Computed values

compound  symmetry  case  method  remark  result
YSc2InN4  No. 123  -  PBEsol  -  volume 12.4 Å³ per atom
La2AgAuSi2  No. 12  -  r2SCAN  doubtful: the cell and its end members may not have kept one structure  energy of mixing from LaAuSi and LaAgSi in the P63/mmc structure 3.225 meV/atom
MoO3 (molybdic anhydride)  No. 176  N_O, site 6h at 0.5 0.42 0.25, in equilibrium with the phases into which the crystal would decompose  r²SCAN with HSE06 band edges  -  formation energy with Fermi level in mid gap 5.31 eV
Ni5ZnSb  No. 123  -  r2SCAN  -  quadrupole coupling size (Sb) 129 MHz; highest NQR line (Sb) 38.7 MHz